Crystal  System  Theory  Remark  Vertical level position in the gap measured from E_V, charge change +1 to +2 [eV]  E_CBM − ε_vert(+1→+2) [eV]
amorphous Al50N50  copper interstitial (Cu_i), averaged over sites  HSE06  this method missed its lab check in oxides; a learned potential made the glass; often inside a band  -0.42  3.96